Calculated properties

crystal & space group & method & result & lab value \\
\hline
Li$_{4}$Ba$_{3}$As$_{4}$ & Immm & r2SCAN & density ρ 4.58 g/cm3; energy relative to competing phases -16 meV atom⁻¹; crystal binding energy relative to isolated atoms 3.29 eV per atom & - \\
WP & I41md & PBEsol & density ρ 12.49 g/cm3; D(E$_{F}$) 0.55 per eV per atom & WP (MnP-type, Pnma): density 12.3 g/cm³ \\
Sc$_{2}$TcO$_{5}$ & C2/m & r2SCAN & density ρ 4.83 g/cm3; crystal binding energy relative to isolated atoms 6.56 eV per atom & - \\
BaPt$_{2}$Cd$_{2}$ & I4/mmm & PBEsol & density ρ 10.84 g/cm3; D(E$_{F}$) 0.43 per eV per atom & - \\
BaCaBiScO6 & F-43m & r2SCAN & density ρ 6.18 g/cm3; crystal binding energy relative to isolated atoms 5.32 eV per atom & - \\
Ti$_{3}$SnC & Pm$\bar{3}$m & PBEsol & density ρ 6.17 g/cm3; D(E$_{F}$) 0.88 per eV per atom & - \\
AgMn(SO$_{4}$)$_{2}$ & P$\bar{1}$ & r2SCAN+U & density ρ 3.89 g/cm3 & - \\
NaPaO3 & R-3 & PBEsol & density ρ 6.39 g/cm3 & - \\
Ti$_{2}$B$_{2}$N & R$\bar{3}$m & r2SCAN+rVV10 & density ρ 4.90 g/cm3; crystal binding energy relative to isolated atoms 6.86 eV per atom; D(E$_{F}$) 0.334 per eV per atom & - \\
NaSrLaH$_{6}$ & P3 & r2SCAN & density ρ 3.39 g/cm3; energy relative to competing phases 5 meV atom⁻¹; crystal binding energy relative to isolated atoms 2.90 eV per atom & - \\
CsTaWO$_{6}$ & Imma & PBE & density ρ 6.84 g/cm3; energy relative to competing phases -61 meV atom⁻¹; crystal binding energy relative to isolated atoms 6.51 eV per atom & - \\
KMoP$_{2}$Se$_{7}$ & C2 & r2SCAN & density ρ 3.88 g/cm3; energy relative to competing phases 82 meV atom⁻¹; crystal binding energy relative to isolated atoms 3.25 eV per atom & - \\